DFT results

Calculations on Y2ScTi3Pt3 [Amm2, orthorhombic] with rVV10+SOC yield a unit cell volume of 366.1 Å³ and a number of atoms in the cell of 18.

Calculations on wurtzite CdS [P63mc, hexagonal] with r2SCAN meta-GGA yield a cell volume V (Z = 2) of 101.3 Å³.

With GGA-PBEsol, we obtain for AuHg2AlS4 [I-42m] a unit cell volume (Z = 2) of 366.0 Å³.

Calculations on VHg2Ga [P4/mmm, tetragonal] with r2SCAN+SOC yield a unit cell volume of 70.03 Å³ and a number of atoms in the cell of 4.

Calculations on Ni5Ge [Cmmm, orthorhombic] with GGA-PBEsol yield a volume of the conventional unit cell (12 atoms) of 128.9 Å³.

With r2SCAN meta-GGA, we obtain for SnSi4O9 [C2] a unit-cell volume (28 atoms) of 312.4 Å³.

Calculations on CoMoCl5 [Cmme, orthorhombic] with r2SCAN+U+rVV10 yield a unit cell volume of 733.3 Å³ and a number of formula units Z of 4.

With HSE06 hybrid DFT, we obtain for TaW3Mo [Fmm2, orthorhombic] a cell volume V (20 atoms) of 322.0 Å³.